First-principles data

With DFT (r2SCAN), we obtain for RbLi6OsO6 [#166] a Néel temperature of 31 K, a T_ord (mean field) of 42 K, a Θ_CW of -37 K, a bandwidth of the spin-wave dispersion of 7.6 meV and a largest spin-wave velocity of 3.5 km s⁻¹.